r2SCAN with the gap of HSE06, with independent particles run on NaSr2LaTi4O12 in P-42m finished: highest principal long-wave refractive index = 2.25, energy of the single oscillator that stands for its dispersion = 7.2 eV